Q: What does r2SCAN meta-GGA give for Na5(C2)(CN)(CN2) (space group Imm2)?
A: The cell volume (24 atoms) is 330.7 Å³ and the volume per atom is 13.78 Å³.

Q: What does GGA-PBEsol give for Cd4SeTe3 (space group Pm)?
A: The unit cell volume is 260.7 Å³ and the number of atoms in the cell is 8.

Task: estimate the revPBE result for OsSe2 (space group Pa-3).
Answer: unit-cell volume (12 atoms) 219.6 Å³ and volume per atom 18.30 Å³

Task: estimate the r2SCAN+rVV10 result for HfO2 (space group Pbcn).
Answer: volume of the conventional unit cell (12 atoms) 144.2 Å³

Task: estimate the GGA-PBEsol result for D024 TiPt3 (space group P63/mmc).
Answer: volume of the unit cell 237.2 Å³ and number of formula units Z 4

Task: estimate the optB86b-vdW result for In5P4Sb (space group R3m).
Answer: cell volume V (hexagonal axes) 832.1 Å³, number of formula units Z 3 and volume per atom 27.74 Å³

Q: What does r2SCAN meta-GGA give for TiNb3C4 (space group Cmmm)?
A: The volume of the conventional unit cell (Z = 2) is 175.8 Å³.

Task: estimate the r2SCAN+U result for PuVO3 (space group P-1).
Answer: unit-cell volume (Z = 4) 235.6 Å³ and volume per atom 11.78 Å³

Task: estimate the r2SCAN+rVV10 result for Ba3CaBr8 (space group P-43m).
Answer: cell volume (12 atoms) 431.2 Å³

Q: What does r2SCAN meta-GGA give for CrMn4Rh10Ga5 (space group R-3m)?
A: The unit-cell volume (hexagonal axes, Z = 3) is 819.6 Å³.

Task: estimate the vdW-DF2 result for AgHF2 (space group R-3m).
Answer: unit-cell volume (hexagonal axes) 184.0 Å³ and number of atoms in the cell 12

Q: What does AM05 give for IrNi (space group Pmmn)?
A: The conventional cell volume is 49.17 Å³ and the number of formula units Z is 2.

Q: What does r2SCAN meta-GGA give for Sc4GeS2 (space group I4/mmm)?
A: The volume of the conventional unit cell is 287.7 Å³ and the number of formula units Z is 2.

Task: estimate the GGA-PBE result for TaTiRu2 (space group P4/mmm).
Answer: cell volume V 61.05 Å³ and number of formula units Z 1

Task: estimate the r2SCAN meta-GGA result for CoPd2Al2 (space group Cmmm).
Answer: conventional cell volume 135.8 Å³ and number of atoms in the cell 10

Task: estimate the mBEEF result for MgNi2Al (space group P4/mmm).
Answer: unit cell volume 50.42 Å³ and number of formula units Z 1

Task: estimate the HSEsol result for CaZn15Be16Te32 (space group I-4m2).
Answer: volume of the conventional unit cell 3227 Å³, number of atoms in the cell 128 and volume per atom 25.21 Å³

Q: What does rev-vdW-DF2 give for Si4CGe3 (space group P-4m2)?
A: The unit cell volume (Z = 1) is 149.0 Å³.

Q: What does GGA-PBE give for YAlSe3 (space group R3c)?
A: The cell volume V (hexagonal axes, 30 atoms) is 741.0 Å³.

Q: What does vdW-DF-cx give for beta-SrCN2?
A: The conventional cell volume (hexagonal axes, 12 atoms) is 203.9 Å³.

Q: What does rVV10 give for ZrVTe4 (space group P2/m)?
A: The cell volume V is 173.5 Å³ and the number of formula units Z is 1.

Q: What does GGA-PBE give for Y4CrGa12 (space group Im-3m)?
A: The unit-cell volume (34 atoms) is 644.6 Å³ and the volume per atom is 18.96 Å³.

Task: estimate the rev-vdW-DF2 result for skutterudite Co2Ge3Te3.
Answer: volume of the conventional unit cell (hexagonal axes) 2005 Å³ and number of atoms in the cell 96

Q: What does r2SCAN+D3 give for CsOH (space group Cmc21)?
A: The cell volume is 217.7 Å³ and the number of atoms in the cell is 12.

Task: estimate the HSE06 hybrid DFT result for PtAl4Sn (space group P4/mmm).
Answer: volume of the conventional unit cell (6 atoms) 118.4 Å³

Q: What does GGA-PBEsol give for Al2InB3As6 (space group Cm)?
A: The unit cell volume is 451.1 Å³, the number of atoms in the cell is 24 and the volume per atom is 18.80 Å³.

Task: estimate the r2SCAN meta-GGA result for cubic perovskite CsCdCl3.
Answer: unit cell volume (Z = 1) 145.5 Å³

Q: What does r2SCAN+rVV10 give for PbGe2O6 (space group P-31m)?
A: The cell volume is 96.30 Å³ and the number of atoms in the cell is 9.

Task: estimate the GGA-PBEsol result for Mg2ZnSn3O6 (space group Cm).
Answer: cell volume V (24 atoms) 397.7 Å³

Q: What does SevenNet-l3i5 (machine-learned potential) give for ZrCrSb (space group Pnma)?
A: The unit-cell volume is 230.4 Å³ and the number of atoms in the cell is 12.

Task: estimate the r2SCAN meta-GGA result for Ru2NiAl4 (space group R-3m).
Answer: volume of the unit cell (hexagonal axes, 21 atoms) 297.5 Å³ and volume per atom 14.17 Å³

Task: estimate the r2SCAN+rVV10 result for Sr2YCu3O6 (space group P4/mmm).
Answer: unit cell volume (Z = 1) 151.6 Å³